Simulation summary

| formula | symmetry | method | result |
|---|---|---|---|
| orthorhombic BaSi$_5$PN$_9$ | Pmn2$_1$ | DFT (r2SCAN) | unit cell volume (Z = 2) 378.6 Å³ |
| tetragonal Nb$_2$SiGeSe$_2$ | P$\bar{4}$m2 | rVV10 | unit cell volume 117.3 Å³; number of formula units Z 1 |
| monoclinic Li$_2$PbGeTe$_3$Se | Cm | hybrid DFT (HSE06) | unit cell volume (Z = 2) 475.1 Å³ |
| tetragonal rubidium sodium indium fluoride (Rb$_2$NaInF$_6$) | I4/m | hybrid DFT (HSE06) | conventional cell volume (20 atoms) 334.9 Å³; volume per atom 16.75 Å³ |
| fcc Pt | - | LAK | volume of the unit cell (4 atoms) 64.29 Å³ |
| cubic Os$_2$FeSn intermetallic | Fm$\bar{3}$m | PET-OMat-S (machine-learned potential) | cell volume V (Z = 4) 245.1 Å³; volume per atom 15.32 Å³ |
| orthorhombic ScNi$_2$Al$_5$ intermetallic | Immm | DFT (r2SCAN) | unit cell volume 247.8 Å³; number of formula units Z 2; volume per atom 15.49 Å³ |
| AsTeIO7 | Pc | r2SCAN+D4 | unit cell volume 287.2 Å³; number of formula units Z 2 |